{"compound": "Ba2LuSbO6", "space_group": "Fm-3m", "method": "r2SCAN+rVV10", "total spin moment per formula unit [μB]": 0.00}